MACE-MPA-0 (machine-learned potential) gives orthorhombic Ca2NiPtIn4 in Amm2 a cell volume of 361.2 Å³ and a number of atoms in the cell of 16.

r2SCAN predicts that ScHf5N6 in C2/m has a unit cell volume of 276.7 Å³ and a number of formula units Z of 2.

r2SCAN predicts that CoFeB2 in Amm2 has a unit cell volume (Z = 2) of 62.18 Å³ and a volume per atom of 7.772 Å³.

r2SCAN+rVV10 gives trigonal GeIn4STe6 in P-3m1 a unit cell volume (12 atoms) of 352.8 Å³.

SevenNet-l3i5 (machine-learned potential) gives trigonal V2W in P-3m1 a conventional cell volume (3 atoms) of 42.86 Å³ and a volume per atom of 14.29 Å³.

CHGNet 0.3.0 (machine-learned potential) predicts that Ga2AlAs3 in I-4m2 has a unit cell volume of 285.0 Å³ and a number of atoms in the cell of 12.

MACE-MPA-0 (machine-learned potential) predicts that bcc Ti has a unit cell volume (2 atoms) of 33.98 Å³ and a volume per atom of 16.99 Å³.

SevenNet-l3i5 (machine-learned potential) predicts that Dy2CF2 in P-3m1 has a cell volume V of 74.79 Å³ and a number of atoms in the cell of 5.

PET-OMAD-S (machine-learned potential) predicts that orthorhombic Zn3TeS2 in Cmc21 has a unit cell volume (24 atoms) of 522.9 Å³.

r2SCAN gives tetragonal YZrCu2Al in P42/mnm a unit-cell volume (20 atoms) of 367.8 Å³ and a volume per atom of 18.39 Å³.

PBEsol predicts that tetragonal P3Cl14Br in I4/m has a volume of the unit cell of 935.5 Å³, a number of atoms in the cell of 36 and a volume per atom of 25.99 Å³.

r2SCAN+rVV10 predicts that Al9O12(NO2)F2 in P1 has a unit cell volume (Z = 2) of 486.2 Å³.

PET-OMAD-S (machine-learned potential) gives Cs2SrSnCl6 in P4/mmm a unit cell volume of 344.9 Å³, a number of formula units Z of 1 and a volume per atom of 34.49 Å³.

r2SCAN+U predicts that triclinic NaMn2F6 in P1 has a unit cell volume (Z = 1) of 120.8 Å³.

WC predicts that cubic SrMoS3 in Pm-3m has a volume of the unit cell (5 atoms) of 104.8 Å³ and a volume per atom of 20.97 Å³.

PBE+D3 gives cubic PbSiO3 in Pm-3m a cell volume V (5 atoms) of 52.28 Å³.

HSE03 gives Y4SnPTe2 in Imma a unit cell volume of 892.8 Å³, a number of atoms in the cell of 32 and a volume per atom of 27.90 Å³.

PBEsol gives RuCuAl in Imma a volume of the conventional unit cell of 152.3 Å³ and a number of formula units Z of 4.

r2SCAN predicts that tetragonal MgZnCuInS4 in I-4 has a unit cell volume of 338.3 Å³, a number of formula units Z of 2 and a volume per atom of 21.15 Å³.

PET-OMat-S (machine-learned potential) gives rhombohedral In3GaP4 in R3m a conventional cell volume (hexagonal axes) of 601.1 Å³, a number of formula units Z of 3 and a volume per atom of 25.05 Å³.

PBE+D3(BJ) gives rhombohedral InSe in R3m a unit cell volume (hexagonal axes, Z = 6) of 348.3 Å³.

r2SCAN predicts that monoclinic CaGaAlSe2S2 in P21 has a volume of the conventional unit cell (Z = 2) of 343.1 Å³ and a volume per atom of 24.51 Å³.

HSE06+D3 predicts that monoclinic K2AgIn3Se6 in C2/c has a cell volume of 2768 Å³ and a number of atoms in the cell of 96.

PBE predicts that tetragonal Sc2TiVSi2 in P-4m2 has a cell volume (6 atoms) of 104.6 Å³ and a volume per atom of 17.43 Å³.

r2SCAN predicts that orthorhombic FeCoB in Fmmm has a unit-cell volume of 211.9 Å³, a number of atoms in the cell of 24 and a volume per atom of 8.830 Å³.

r2SCAN+rVV10 gives KSbP2Se6 in P21 a cell volume V of 539.2 Å³ and a number of formula units Z of 2.

PBE gives trigonal SrGaGeH in P3m1 a unit cell volume of 79.34 Å³ and a number of formula units Z of 1.

SCAN predicts that delafossite AgInO2 in R-3m has a cell volume V (hexagonal axes, Z = 3) of 175.8 Å³.

PBE predicts that RbLi2SrH5 in P4/mmm has a volume of the conventional unit cell (Z = 1) of 125.8 Å³.

PBEsol predicts that InAl2Sb3 in C2 has a conventional cell volume of 742.8 Å³, a number of formula units Z of 4 and a volume per atom of 30.95 Å³.

HSE06 gives tetragonal YCuGa5 in P4/mmm a unit cell volume (Z = 1) of 127.1 Å³.

HSE06 predicts that orthorhombic ordered Rb0.75K0.25BrF in Amm2 has a unit cell volume (24 atoms) of 647.1 Å³.